Simulation summary

| Crystal | Space group | Theory | Remark | Total magnetic moment [μB/formula unit] |
|---|---|---|---|---|
| cubic Ir$_2$NiS$_4$ | Fd$\bar{3}$m, #227 | r2SCAN+rVV10 | - | 0.00 |
| Rb2SrB3CN2 | C2 | r2SCAN+rVV10 | - | 0.00 |
| tetragonal BiPb$_2$In | P4/mmm, #123 | r2SCAN+rVV10 | - | 0.00 |
| Ba3Pd2S | Cmmm | r2SCAN meta-GGA | - | 0.00 |
| Ti3Ru | Fm-3m | vdW-DF | other calculations of this phase find no net moment | 2.30 |
| triclinic Ba$_2$As$_2$O$_7$ | P$\bar{1}$, #2 | HSE06 hybrid DFT | - | 0.00 |
| tetragonal ZnLaCa$_2$ | I4/mmm, #139 | r2SCAN+rVV10 | - | 0.00 |
| orthorhombic ThCuTlSe$_3$ | Cmcm, #63 | r2SCAN meta-GGA | - | 0.00 |
| UVSe3 | Pnma | r2SCAN meta-GGA | - | 5.0 |
| orthorhombic HB$_2$O$_2$ | Fdd2, #43 | DFT (PBE) | - | 0.00 |
| rhombohedral GaAlB$_2$O$_6$ | R$\bar{3}$, #148 | r2SCAN+rVV10 | - | 0.00 |
| tetragonal Al$_4$Ni$_2$CoTa | P4/mmm, #123 | DFT-LDA | another spin order may be lower | 0.75 |